r²SCAN run on YZrZn₃ in #63 finished: optical absorption per unit volume of a small spherical particle in water between 400 and 700 nm = 23 μm²/μm³, optical absorption per unit volume of a small spherical particle in water between 700 and 1350 nm = 6.7 μm²/μm³
r²SCAN+rVV10 run on Tl₅AtBr₈ in #82 finished: E_f = -0.72 eV atom⁻¹
r²SCAN run on Sc₂TiO₅ in #62 finished: one-dimensional r.m.s. amplitude of vibration of scandium atoms at 0 K = 0.045 Å, one-dimensional r.m.s. amplitude of vibration of titanium atoms at 0 K = 0.039 Å, one-dimensional r.m.s. amplitude of vibration of oxygen atoms at 0 K = 0.058 Å
DFT-LDA run on HfZr₂Ti₅N₈ in #160, C_{N} (site 3 of 8), doped with 12.5% carbon finished: electronic density of states near the Fermi level (within about 0.4 eV) = 0.372 states/eV per atom
r²SCAN run on Ca2YSbO6 in Pc finished: phonon free energy at 50 K = 63 meV atom⁻¹, phonon free energy at 100 K = 61 meV atom⁻¹, phonon free energy at 200 K = 52 meV atom⁻¹, phonon free energy at 298 K = 35 meV atom⁻¹, phonon free energy at 600 K = -53 meV atom⁻¹, phonon free energy at 1000 K = -227 meV atom⁻¹
HSE run on C12H10Mn2N4O10 in P21/c finished: computed 1L band gap = 3.22 eV
r²SCAN+U run on SrFe3(P2O7)2 in P21/c finished: C11 = 150 GPa, C12 = 57.7 GPa, C13 = 73.9 GPa, C22 = 137 GPa, C23 = 72.1 GPa, C33 = 187 GPa
HSE06+SOC run on 3R-LaCuO₂, electrons finished: peak relaxation-time-normalized power factor at 300 K = 13 ×10¹⁰ W/(m K² s), peak relaxation-time-normalized power factor at 600 K = 34 ×10¹⁰ W/(m K² s), peak relaxation-time-normalized power factor at 900 K = 57 ×10¹⁰ W/(m K² s)
HSE06+SOC run on delafossite CuRhO₂ in #166, holes finished: Seebeck coefficient at 600 K and a carrier concentration of 1e+18 cm⁻³ = 810 μV K⁻¹, Seebeck coefficient at 600 K and a carrier concentration of 1e+19 cm⁻³ = 612 μV K⁻¹, Seebeck coefficient at 600 K and a carrier concentration of 1e+20 cm⁻³ = 414 μV K⁻¹, Seebeck coefficient at 600 K and a carrier concentration of 1e+21 cm⁻³ = 217 μV K⁻¹
r²SCAN run on HfTi₅Cr₆C₉ in #8 finished: mass per unit volume = 6.14 g/cc, E_hull (compound itself excluded from the hull) = 36 meV atom⁻¹, energy of cohesion = 6.21 eV atom⁻¹, density of states at the Fermi level = 0.22 per eV per atom
r²SCAN+rVV10 run on KNa3Cl4 in Cmmm finished: computed minimum direct band gap = 5.74 eV
r²SCAN+rVV10 with HSE06 band edges run on C6H11N3 in C2/c, H vacancy, site 8f at 0.25 0.42 0.23 finished: 0–0 transition energy for electron capture starting from charge state +1 = 3.29 eV, reorganization energy for electron capture by the q = +1 defect = 0.94 eV, average vibrational quantum for electron capture by a centre of charge +1 = 135 meV, classical energy barrier to non-radiative electron capture by the defect in charge state +1 = 1.48 eV, peak emission energy Eem for electron capture at charge +1 (if radiative) = 2.36 eV, luminescence band width at 300 K for capture of an electron by the defect with charge +1 = 0.84 eV
HSE06+SOC run on InP/AlP0.4375Sb0.5625 on InP(001) finished: valence band offset ΔEv (positive if lower in the second layer) = -0.401 eV, computed band gap of the first layer = 1.384 eV, computed band gap of the second layer = 1.367 eV
r²SCAN run on TiNbSb in I4/mmm finished: D(EF) with spin-orbit interaction = 0.60 per eV per atom
HSE06+SOC run on brownmillerite-type Sr₂In₂O₅, electrons finished: Seebeck coefficient at 900 K and a carrier concentration of 1e+18 cm⁻³ = -494 μV K⁻¹, Seebeck coefficient at 900 K and a carrier concentration of 1e+19 cm⁻³ = -299 μV K⁻¹, Seebeck coefficient at 900 K and a carrier concentration of 1e+20 cm⁻³ = -126 μV K⁻¹
r²SCAN+rVV10 run on MAX-phase Zr₂InN (0001) with a hexagonal LiPd (101̄0) overlayer finished: interfacial work of separation = 4.11 J m⁻², minimum distance across the interface d_min = 2.68 Å, ΔΦ (film relative to the substrate) = -0.0694 eV
r²SCAN run on LaRh₅SbP₂ in #123 finished: imaginary part of the dielectric constant due to interband transitions at 3 eV = 13, imaginary part of the dielectric constant due to interband transitions at 5 eV = 7.3
r²SCAN run on AgIrTeO₆ in #163, temperature: 600 K finished: median MFP of heat-carrying phonons = 12 nm, median group velocity of heat-carrying phonons = 2.3 km s⁻¹, τ_median of heat-conducting phonons = 5.5 ps
r²SCAN run on Sc₂NbZn in #123 finished: Re εr at 633 nm wavelength = -1.4, ε2 at 633 nm = 18
r²SCAN run on Ni₄Ge₃Te in #25 finished: ħω_p = 5.17 eV, rms band velocity at the Fermi level = 4.79 ×10⁵ m/s, electrical resistivity times electron MFP = 10.4 ×10⁻¹⁶ Ω m², minimum plasma energy ħω_p = 4.52 eV, maximum plasma frequency = 6.00 eV, ρλ along the most favorable axis = 7.83 ×10⁻¹⁶ Ω m²
r²SCAN run on AgZnGaSe₃(010) in #8 finished: surface energy γ = 0.31 J m⁻²
DFT-LDA run on Cd3Zn3Se2Te4 in P3m1, Hg substituting for Cd (site 1 of 3), 1 in 12 (remark: doubtful: it includes the strain energy of another functional's geometry) finished: substitutional energy = 0.42 eV
r²SCAN run on Hf₃Re₂Zn in #123 finished: absolute value of the nuclear quadrupole coupling constant of zinc = 3.76 MHz, Zn NQR frequency ν_NQR (highest line) = 1.13 MHz
r²SCAN run on Fe₂As in #166 finished: maximum local moment m_max = 2.81 Bohr magnetons, magnetization = 0.00 T, magnitude of the spin polarization at the Fermi level = 0.00 %, FM stabilisation energy against the most favourable competing order = -10 meV per magnetic atom [expt.: Fe2As (Cu2Sb type, P4/nmm): ordered moment 2.05 μB (for Fe, site M(II))]
r²SCAN run on La8RhIr4 in R-3m finished: η of the EFG at Rh = 0.00
r²SCAN run on double perovskite Ba₂ZnWO₆, temperature: 300 K finished: force from third-order IFCs as % of that from second-order IFCs at classical thermal displacements = 16, 100 × τ_4ph⁻¹/τ_total⁻¹ for heat-carrying modes = 12, tunnelling contribution as a percentage of thermal conductivity = 7
r²SCAN run on LaNiCu₄ in #187 finished: unscreened Drude plasma energy = 4.04 eV, lowest bare plasma energy over all polarisations = 3.29 eV, lowest plasmon energy = 8.76 eV, plasmonic figure of merit −ε′/ε″ at 633 nm = 0.47, absorptance averaged over the solar spectrum in the opaque limit = 34 %, luminous transmittance T_lum for a 10 nm thin film = 31 %
r²SCAN+rVV10 run on C₆H₁₄F₄N₂O₂Zr in #2 finished: mean atoms-in-molecules (AIM) basin volume for N = 11.3 Å3, mean atoms-in-molecules (AIM) basin volume for H = 5.6 Å3, mean atoms-in-molecules (AIM) basin volume for Zr = 9.7 Å3, mean atoms-in-molecules (AIM) basin volume for C = 8.1 Å3, mean atoms-in-molecules (AIM) basin volume for O = 14.8 Å3, mean atoms-in-molecules (AIM) basin volume for F = 15.8 Å3
r²SCAN run on Y₄C₂As in #63 finished: modulus of rigidity (G) = 64.3 GPa, E = 158 GPa, lateral contraction ratio ν = 0.23, mass per unit volume = 5.28 g/cc, inverse volume compressibility = 97.4 GPa, elastic anisotropy (universal index) = 0.17
r²SCAN run on ZnHfN₂ in #122 finished: high-frequency dielectric constant ε∞ = 6.26, ionic contribution to the dielectric constant = 5.11, refractive index = 2.50, birefringence Δn = 0.060, electronic zero-frequency reflectivity R(0) = 0.184, electronic polarisability = 8.17 Å³ per formula unit
r²SCAN run on La₂O₂Te in #139 finished: mass per unit volume = 6.47 g/cc, E_hull (compound itself excluded from the hull) = -219 meV atom⁻¹, energy of cohesion = 6.46 eV atom⁻¹
r²SCAN+rVV10 run on CuScTe2 in C2/m finished: electric field gradient (EFG) Vzz at copper nuclei = 0.55 ×10²¹ V/m², η of the EFG at Cu = 0.23, absolute value of the nuclear quadrupole coupling constant of copper = 2.91 MHz, Cu NQR frequency ν_NQR (highest line) = 1.47 MHz, electric field gradient (EFG) Vzz at scandium nuclei = 0.32 ×10²¹ V/m², η of the EFG at Sc = 0.70